Compound; Symmetry; System; Theory; Remark; Result
DyCuAl; No. 189; -; DFT-r2SCAN; -; "reflectance (450 nm) 54 %; reflectance (550 nm) 53 %; reflectance (633 nm) 53 %; reflectance (650 nm) 54 %"
U3O8; No. 63; -; r2SCAN+U; -; "mean Bader basin volume (U) 15.1 Å³; mean Bader basin volume (O) 15.6 Å³"
KGd2CuS4; No. 63; -; DFT-r2SCAN; -; "nearest neighbours (Cu–S) 2.32 Å; nearest neighbours (Gd–S) 2.73 Å; nearest neighbours (K–S) 3.14 Å"
CsReF6; No. 166; -; LDA+U; -; largest spin moment on one atom 1.479 μB
Tl2TcBr2F4; No. 12; -; r2SCAN+rVV10 shifted to the HSE06 gap; -; "onset of direct absorption at 1 per μm 3.14 eV; theoretical onset above band gap 0.28 eV; direct absorption at 589 nm 0.00 per μm; efficiency of an ideal solar cell 0.5 μm thick by direct absorption 2.7 %"
BaYPuO6; No. 163; -; DFT-r2SCAN; -; "energy above hull 62 meV/atom; cohesive energy 5.97 eV/atom; density 5.93 g/cm³; formation energy with spin-orbit coupling -3.105 eV/atom"
Mo2Ga3Al4; No. 12; -; DFT-r2SCAN; -; resistivity times mean free path along worst axis 26.6 ×10⁻¹⁶ Ω m²
KRhNpS3; No. 63; -; DFT-HSE06; -; theoretical band gap 0.9 eV
CsMnAs; No. 129; evaluated at temperature T = 300 K; r2SCAN+rVV10; -; "median speed (heat carriers along the best direction) 1.2 km/s; median lifetime (heat carriers along the best direction) 12 ps"
W2ReS6; No. 8; free-standing 2D crystal, 1L nanosheet; rev-vdW-DF2; -; cleavage energy 0.4 J/m²
Ca3ZnO; No. 221; -; DFT-r2SCAN; -; theoretical band gap 0.0 eV
CoSbS; Pbca; Co vacancy, in the growth that favours it most; r2SCAN with HSE06 band edges; further charges may be stable; "formation energy with Fermi level at valence band top (charge 0) 1.91 eV; formation energy with Fermi level at valence band top (charge -1) 2.09 eV"
HfZr2; No. 189; -; DFT-r2SCAN; -; "states at the Fermi level per eV per atom of its element (Hf 5d) 0.55; states at the Fermi level per eV per atom of its element (Zr 4d) 0.69"
Pb2ZrTiO6; No. 25; -; DFT (LDA); -; theoretical smallest direct gap 2.252 eV
RaMg2S2O; Immm; -; PET-MAD-S 1.6 (machine-learned potential); -; lowest optical phonon at the zone centre (negative if imaginary) -75.85 cm⁻¹
YOF; No. 14; substitutional N on the O site (N_O); r2SCAN with HSE06 band edges; -; "zero phonon line (electron capture at charge 0) 4.14 eV; relaxation energy (electron capture at charge 0) 1.29 eV; mean phonon energy (electron capture at charge 0) 52 meV; lower bound on the Huang Rhys factor (electron capture at charge 0) 24.6; classical barrier to nonradiative capture (electron capture at charge 0) 1.58 eV; emission peak if radiative (electron capture at charge 0) 2.85 eV"